[r2SCAN] LuSc₆Se₈ in No. 225: net magnetic moment = 0.00 μB per formula unit
[PBEsol] Pt5CoSi2Ge in Amm2: net magnetic moment = 0.20 μB/formula unit
[r2SCAN+rVV10] Cu₃VS₃ in No. 3: magnetic moment = 0.04 μB/formula unit
[PBE] Ta₂B₂O₇(C₂O₄) in No. 8: magnetic moment per formula unit = 0.00 μB
[r2SCAN+rVV10] C₅H₁₀N₂NiO₈ in No. 2 (remark: another spin order may be lower): total magnetic moment = 2.00 μB/formula unit
[r2SCAN+D4] IrTe in No. 164: total spin moment = 0.00 μB per formula unit
[r2SCAN] SnGeF₆ in No. 143: net moment = 0.00 μB/formula unit
[PBEsol] GdY5 in Amm2 (remark: another spin order may be lower): net moment per formula unit = 7.74 μB